Simulation summary

| Formula | Symmetry | experiment | Functional | Result |
|---|---|---|---|---|
| trigonal PtC6Te2 | P-3m1 | - | r²SCAN+rVV10 | ρ 5.86 g cm⁻³; cohesive energy 6.46 eV per atom; Fermi-level density of states 0.004 per eV per atom |
| trigonal AuSbTe | P-3m1 | - | r²SCAN+rVV10 | ρ 9.80 g cm⁻³; cohesive energy 3.09 eV per atom; Fermi-level density of states 0.44 per eV per atom |
| U3CS | C2 | - | DFT (r2SCAN) | ρ 13.62 g cm⁻³; cohesive energy 6.13 eV per atom; Fermi-level density of states 1.214 per eV per atom |
| Co2O3 | R-3c | Co2O3 (hexagonal): density 5.18 g/cm³ | r²SCAN+U | ρ 6.49 g cm⁻³; energy relative to competing phases 43 meV per atom |